Calculated properties

| crystal | symmetry | case | method | result |
|---|---|---|---|---|
| beryllium zinc sulfide (BeZnS2) | P-4m2 | -1.2% uniaxial strain along [100] | DFT (LDA) | mean electron mass 0.39 m_e |
| potassium sodium indium phosphide (K2NaInP2) | Ibam | - | DFT-HSE06 | energy of formation -0.50 eV/atom |
| aluminum gallium oxide (Al3GaO6) | Cm | +3% biaxial strain in the (010) plane | PET-OMAD-S (machine-learned potential) | volume 10.2 Å³/atom |
| Ca-Tb-Mg compound CaTbMg2 | Fm-3m | - | DFT-PBE | shear modulus 17 GPa; Young's modulus 43 GPa |
| cesium copper titanium telluride (CsCu3TiTe4) | P2_1/m | temperature: 300 | Boltzmann equation in PET-MAD, on a structure that the potential relaxed and DFT didn't | mean lattice thermal conductivity at 300 K by the Boltzmann equation in a learned potential 0.48 W/(m K); lattice thermal conductivity in its best direction at 300 K by the Boltzmann equation in a learned potential 0.71 W/(m K); lattice thermal conductivity in its worst direction at 300 K by the Boltzmann equation in a learned potential 0.24 W/(m K); ratio of the best direction's lattice thermal conductivity to the worst's at 300 K by the Boltzmann equation in a learned potential 2.91; mean lattice thermal conductivity with one isotope of each element at 300 K by the Boltzmann equation in a learned potential 0.49 W/(m K); mean width of the phonons, as a share of their frequency, at 300 K by the Boltzmann equation in a learned potential 5.3 % |
| PbF2 | Fm-3m | - | RPBE | mean electron mass 0.65 m_e |
| RuNa2ONCl5 | Pmn2_1 | - | r2SCAN+rVV10 | bulk modulus 21 GPa |
| Ti2PtC | P63/mmc | - | DFT-r2SCAN | volume 13.1 Å³/atom |